DFT results

Cd2SnGeP4 in I-4 / r2SCAN meta-GGA / volume of the conventional unit cell 383.5 Å³ / number of formula units Z 2
Cd6Si2As5Cl5 in C2 / r2SCAN meta-GGA / unit-cell volume 922.3 Å³ / number of atoms in the cell 36
hexagonal Mg3BN3 / HSE06 hybrid DFT / unit cell volume 173.0 Å³ / number of formula units Z 2
HfTe in I4_1md / MACE-MPA-0 (machine-learned potential) / unit cell volume (8 atoms) 186.0 Å³ / volume per atom 23.25 Å³